Calculated properties

With r2SCAN meta-GGA, we obtain for B6Hf2W (space group P6/mmm) a unit cell volume of 85.23 Å³, a number of formula units Z of 1 and a volume per atom of 9.470 Å³. With r2SCAN meta-GGA, we obtain for ZnInNS (space group Pna21) a unit cell volume of 279.7 Å³ and a number of atoms in the cell of 16. Calculations on PRbZn (space group P-6m2) with r2SCAN meta-GGA yield a unit cell volume of 78.27 Å³ and a number of atoms in the cell of 3. Calculations on NaNb3O8 (space group Pmmn) with r2SCAN meta-GGA yield a unit cell volume of 341.0 Å³, a number of atoms in the cell of 24 and a volume per atom of 14.21 Å³. With HSE03, we obtain for AlMgSn2Y (space group P3m1) a unit cell volume of 130.8 Å³ and a number of formula units Z of 1. With r2SCAN meta-GGA, we obtain for MnO6Pa2 (space group C2/c) a unit cell volume of 454.0 Å³ and a number of atoms in the cell of 36. With MACE-MPA-0 (machine-learned potential), we obtain for Cu2NiW (space group P4mm) a unit cell volume of 51.31 Å³ and a number of formula units Z of 1. Calculations on CuScF4 (space group R-3m) with SevenNet-0 (machine-learned potential) yield a unit cell volume (hexagonal axes) of 225.8 Å³ and a number of atoms in the cell of 18. Calculations on cubic perovskite FeO3Sr with DFT (PBEsol) yield a unit cell volume of 54.20 Å³, a number of formula units Z of 1 and a volume per atom of 10.84 Å³. Calculations on InGa3O6 (space group R3) with DFT (PBE) yield a unit cell volume (hexagonal axes, 30 atoms) of 323.8 Å³. Calculations on Ba3Zr3O6N2 (space group C2/m) with r2SCAN+rVV10 yield a unit cell volume of 868.0 Å³ and a number of formula units Z of 4. With HISS, we obtain for Zn2Sn2AsSb3 (space group C2) a unit cell volume of 471.7 Å³ and a number of formula units Z of 2. With MS-PBEl, we obtain for CaGeInRh3 (space group P-6m2) a unit cell volume (6 atoms) of 111.5 Å³. With PET-OMAD-S (machine-learned potential), we obtain for HfS4Ti (space group F222) a unit cell volume of 497.4 Å³ and a number of formula units Z of 4. Calculations on Ga2SeTi6 (space group Fm-3m) with HISS+SOC yield a unit cell volume (36 atoms) of 626.1 Å³. Calculations on HfN2Ti (space group C2/m) with PET-OMat-S (machine-learned potential) yield a unit cell volume of 172.4 Å³, a number of formula units Z of 4 and a volume per atom of 10.77 Å³. With DFT (PBEsol), we obtain for SrPd2Si2 (space group I4/mmm) a unit cell volume (10 atoms) of 180.9 Å³. Calculations on Cl6Cs2CuGa (space group R3m) with r2SCAN+rVV10 yield a unit cell volume (hexagonal axes, 30 atoms) of 805.5 Å³. With CHGNet 0.3.0+D3(BJ) (machine-learned potential), we obtain for Mo2S6W (space group Cm) a unit cell volume (Z = 2) of 315.1 Å³ and a volume per atom of 17.50 Å³. With r2SCAN+rVV10, we obtain for Cl6Hg3Se2Zr (space group P21/c) a unit cell volume (Z = 2) of 646.3 Å³. Calculations on P2Ru2Tb (space group I4/mmm) with r2SCAN meta-GGA yield a unit cell volume of 155.9 Å³ and a number of atoms in the cell of 10. With PET-OMat-S+D3(BJ) (machine-learned potential), we obtain for MoO8WZr (space group P3m1) a unit cell volume of 186.0 Å³ and a number of atoms in the cell of 11. With r2SCAN meta-GGA, we obtain for Au3PSSe3 (space group Cm) a unit cell volume (16 atoms) of 381.2 Å³ and a volume per atom of 23.83 Å³. Calculations on F12Sn5 (space group P21/c) with r2SCAN meta-GGA yield a unit cell volume (34 atoms) of 567.8 Å³. With r2SCAN meta-GGA, we obtain for zinc-blende GaSb (space group F-43m) a unit cell volume of 230.8 Å³ and a number of atoms in the cell of 8. Calculations on La2CdGe (space group Amm2) with DFT (PBE) yield a unit cell volume of 235.7 Å³ and a number of formula units Z of 2. Calculations on GaIr2Zr2 (space group Immm) with r2SCAN meta-GGA yield a unit cell volume (10 atoms) of 180.3 Å³. Calculations on normal spinel Mg2SnO4 (space group Fd-3m) with DFT (PBE) yield a unit cell volume of 666.7 Å³, a number of formula units Z of 8 and a volume per atom of 11.91 Å³. With r2SCAN meta-GGA, we obtain for CuSe3SnY (space group Cmcm) a unit cell volume (24 atoms) of 570.5 Å³. With r2SCAN+rVV10, we obtain for Ba2CoIn (space group R3m) a unit cell volume (hexagonal axes, Z = 3) of 467.1 Å³. Calculations on CuSb (space group Fm-3m) with DFT-LDA yield a unit cell volume of 148.5 Å³ and a number of atoms in the cell of 8. With HSE06 hybrid DFT, we obtain for InAlPSb (space group Cc) a unit cell volume of 432.1 Å³, a number of atoms in the cell of 16 and a volume per atom of 27.00 Å³.